First-principles data

- C₁₆H₁₂O₂S₉ (P-1): rVV10 computed minimum direct band gap 1.009 eV
- ScYN₂ (C2), C dopant on a N site (site 1 of 3), 1 in 24: hybrid DFT (HSE06) substitutional energy 4.5 eV
- Mn₃Pb₂O₈ (C2/m): hybrid DFT (HSE06) largest sphere-integrated Mn moment magnitude 2.64 μ_B
- Ni2TiIn (P4/mmm): DFT (r2SCAN) average net Bader charge per Ni atom -0.80 e, average net Bader charge per Ti atom 1.42 e, average net Bader charge per In atom 0.17 e
- UCaO₄ (Cmmm), He in an interstitial position: DFT (r2SCAN) binding energy of a single interstitial He atom -0.86 eV, ΔV_rel(He_i) 0.2 Å3, total magnetic moment of the cell with one extra He atom relative to the pristine cell 0.00 μ_B
- Bi₂Sr₃BaO (I4mm): r2SCAN+rVV10 E_f -1.8 eV atom⁻¹
- V₂O₅ (C2/m), vanadium interstitial: r2SCAN+rVV10 with HSE06 band edges (remark: further charges may be stable) zero-phonon energy for electron capture at a centre of charge +4 1.72 eV, relaxation energy E_rel (electron capture, initial charge +4) 0.36 eV, average phonon energy ⟨ħω⟩ for electron trapping at a defect of charge +4 66 meV, HR factor S, lower limit (e⁻ capture, charge state +4) 5.4, emission maximum assuming radiative electron capture by a center of charge +4 1.36 eV
- Sn₂Hg₃Ag₄Se₉ (P1): hybrid DFT (HSE06) computed E_g (direct) 1.00 eV
- Ga₂PtZr (Cmcm): DFT (r2SCAN) average atomic basin volume of zirconium from Bader analysis 14.7 Å3, average atomic basin volume of platinum from Bader analysis 22.7 Å3, average atomic basin volume of gallium from Bader analysis 14.9 Å3
- NbFeTe₂ (P2₁/c): r2SCAN with spin–orbit coupling spin magnetization μ₀M 0.24 T
- B2AsP (P-4m2): DFT (r2SCAN) shear modulus (VRH average) 154.3 GPa, aggregate Young's modulus Y (VRH) 348.2 GPa, ω_max(Γ) of the simulation cell 780.0 1/cm, ΔE_mix vs. F-43m BP and F-43m BAs 15.96 meV atom⁻¹, ν_H 0.128, polycrystalline longitudinal sound velocity 9.293 km/s
- W₂ZnLa₂Ba₂O₁₂ (R-3): DFT (r2SCAN) highest lattice vibrational frequency 842 1/cm, maximum ω_LO(Γ) 842 1/cm, average phonon frequency ⟨ω⟩ 311 1/cm, Debye temperature from the first moment of the phonon density of states 596 K, largest gap in the phonon spectrum 49 1/cm, phonon zero-point energy E_ZP 57.8 meV atom⁻¹
- PdGeS (Pca2₁), at 300 K: DFT (r2SCAN) lattice thermal conductivity along the a axis within a single 100 nm grain 8.4 W/(m·K), phonon thermal conductivity in the b direction inside one 100 nm grain 6.7 W/(m·K), κ_L along c in a single 100 nm grain 9.4 W/(m·K)
- GaPOS₃ (P1): hybrid DFT (HSE06) computed minimum direct band gap 4.290 eV
- Hf₂PN (P6₃/mmc): DFT (r2SCAN) shortest Hf–N bond length 2.29 Å, shortest Hf–P bond length 2.61 Å
- Ni₂PtZr₂ (P4/mbm): DFT (PBEsol) DOS near E_F (about ±0.2 eV) 0.694 states/eV per atom, shear modulus (VRH average) 65.39 GPa, aggregate Young's modulus Y (VRH) 175.3 GPa, second-order elastic constant C11 271.9 GPa, second-order elastic constant C12 143.5 GPa, second-order elastic constant C13 153.8 GPa
- La2NiZrS5 (Cmc21): DFT (r2SCAN) average volume per atom 21 Å³ per atom
- AlGa₂Ni₃ (P4/mmm): DFT (r2SCAN) E_f -0.5 eV atom⁻¹
- Cs₂Ge₄O₇ (P-3m1): DFT (r2SCAN) convex hull distance ΔE_hull 0.0 meV atom⁻¹, atomisation energy per atom 4.59 eV atom⁻¹, calculated density 4.55 g/cm3
- GaPd₆Te (P4/mmm): DFT (r2SCAN) interband contribution to ε_2 at 3 eV 13, interband contribution to ε_2 at 5 eV 5.8
- Ti5Ga2N3 (R-3m), at 6 GPa: PET-OMat-S (machine-learned potential) average volume per atom 12 Å³ per atom
- Sc₃PTe₂ (C2/c): rMS-RPBEl DOS near E_F (about ±0.4 eV) 0.503 states/eV per atom
- GaZr₂Sb (P2₁/m): DFT (r2SCAN) σ_abs/V for a small spherical nanoparticle in water at λ = 400–700 nm 15 μm²/μm³, σ_abs/V for a small spherical nanoparticle in water at λ = 700–1350 nm 5.5 μm²/μm³
- K3Zn2F9 (P-3m1): DFT (r2SCAN) real part of the dielectric function at 633 nm 0.44, imaginary part of the dielectric function at 633 nm 0.79